{"compound": "Li4MnTiW2O12", "space_group": "P1, #1", "method": "r2SCAN+U", "hole mass m_h at 8 degrees from [011] [mₑ]": 6.5, "hole mass m_h at 13 degrees from [01−1] [mₑ]": 11, "hole mass 9° off the bc-plane normal [mₑ]": 14}
{"compound": "InAlCl4", "space_group": "P21/c", "system": "(102) surface", "method": "r²SCAN", "surface formation energy [J/m2]": 0.06}
{"compound": "CrBi4Te7", "space_group": "C2/m", "method": "GGA-PBEsol", "cell parameter a [Å]": 14.03, "b lattice parameter [Å]": 4.313, "lattice constant c [Å]": 13.06, "ρ [g/cc]": 7.736, "⟨d_NN⟩ [Å]": 2.931, "interaxial angle β in the conventional cell [°]": 104.6}
{"compound": "Ca4AgAu5", "space_group": "P4/mmm, #123", "method": "r²SCAN", "average Bader charge of Ca [e]": 1.40, "average Bader charge of Ag [e]": 0.10, "average Bader charge of Au [e]": -1.14}
{"compound": "Rb3Ce2PaS6", "space_group": "C2/m, #12", "method": "r2SCAN+rVV10", "absolute local spin moment on Ce including SOC [Bohr magnetons]": 1.10, "absolute local spin moment on Pa including SOC [Bohr magnetons]": 1.00, "total spin magnetization with SOC [μB per formula unit]": 3.85}
{"compound": "film of Zr2Rh on GaN(000-1)", "method": "r2SCAN with HSE06 band edges", "remark": "this method failed its lab check", "barrier height Φ_Bn [eV]": 1.09, "barrier height Φ_Bp [eV]": 2.07}
{"compound": "Ca6ScS8", "space_group": "Fm-3m, #225", "method": "r²SCAN", "ε_2 at 3 eV excluding the intraband (Drude) term": 0.05, "ε_2 at 5 eV excluding the intraband (Drude) term": 3.5}
{"compound": "Ca6Zn5Al", "space_group": "Cmmm, #65", "method": "r²SCAN", "unscreened intraband plasma energy [eV]": 4.73, "minimum Drude plasma frequency over polarization directions [eV]": 4.48, "lowest plasmon frequency [eV]": 11.60, "localised surface plasmon Q factor (−ε_1/ε_2) for 633 nm light": 0.11, "solar absorptance α_s (opaque) [%]": 31, "daylight transmission at 10 nm thickness [%]": 34}